Simulation summary

r²SCAN gives RbBa(NH2)3 in C2/c a mean Bader basin volume (Rb) of 28.7 Å³, a mean Bader basin volume (Ba) of 26.9 Å³, a mean Bader basin volume (N) of 20.7 Å³ and a mean Bader basin volume (H) of 5.5 Å³.
r²SCAN gives Ag<sub>5</sub>Ga<sub>2</sub>Mg<sub>4</sub> in C2/m, no. 12 a mean Bader basin volume (Mg) of 6.4 Å³, a mean Bader basin volume (Ag) of 25.0 Å³ and a mean Bader basin volume (Ga) of 22.6 Å³.
r²SCAN gives Ba2RhZn3 in Fmmm a mean Bader basin volume (Ba) of 28.7 Å³, a mean Bader basin volume (Rh) of 30.1 Å³ and a mean Bader basin volume (Zn) of 24.5 Å³.
r²SCAN+U predicts that AgCuF<sub>6</sub>Mg in C2/c, no. 15 has a mean Bader basin volume (Ag) of 15.7 Å³, a mean Bader basin volume (Cu) of 8.9 Å³, a mean Bader basin volume (Mg) of 4.5 Å³ and a mean Bader basin volume (F) of 13.9 Å³.
r²SCAN+U predicts that O<sub>3</sub>TiV in R3c, no. 161 has a mean Bader basin volume (Ti) of 7.2 Å³, a mean Bader basin volume (V) of 9.0 Å³ and a mean Bader basin volume (O) of 12.0 Å³.
r²SCAN predicts that Y2CoRh in P4/mmm has a mean Bader basin volume (Y) of 15.2 Å³, a mean Bader basin volume (Co) of 22.8 Å³ and a mean Bader basin volume (Rh) of 25.8 Å³.
r²SCAN gives BaCu<sub>2</sub>P<sub>2</sub> in I4/mmm, no. 139 a mean Bader basin volume (Ba) of 22.6 Å³, a mean Bader basin volume (Cu) of 13.3 Å³ and a mean Bader basin volume (P) of 20.3 Å³.
r²SCAN gives LiTiCoGe in F-43m a mean Bader basin volume (Li) of 2.8 Å³, a mean Bader basin volume (Ti) of 10.6 Å³, a mean Bader basin volume (Co) of 15.7 Å³ and a mean Bader basin volume (Ge) of 19.2 Å³.
r²SCAN predicts that AgZn3Ga in Cmcm has a mean Bader basin volume (Ag) of 18.7 Å³, a mean Bader basin volume (Zn) of 14.3 Å³ and a mean Bader basin volume (Ga) of 16.7 Å³.
r²SCAN+U gives BaF<sub>6</sub>MoNa in P312, no. 149 a mean Bader basin volume (Na) of 7.9 Å³, a mean Bader basin volume (Ba) of 26.7 Å³, a mean Bader basin volume (Mo) of 13.0 Å³ and a mean Bader basin volume (F) of 17.4 Å³.
r²SCAN gives Cu<sub>7</sub>S<sub>2</sub>Se<sub>2</sub> in Cmmm, no. 65 a mean Bader basin volume (Cu) of 13.0 Å³, a mean Bader basin volume (Se) of 23.8 Å³ and a mean Bader basin volume (S) of 18.1 Å³.
r²SCAN+rVV10 gives C<sub>4</sub>H<sub>10</sub>CdN<sub>6</sub>OS<sub>2</sub> in P2/c, no. 13 a mean Bader basin volume (Cd) of 17.3 Å³, a mean Bader basin volume (C) of 9.6 Å³, a mean Bader basin volume (O) of 19.7 Å³, a mean Bader basin volume (N) of 18.5 Å³, a mean Bader basin volume (H) of 2.7 Å³ and a mean Bader basin volume (S) of 26.6 Å³.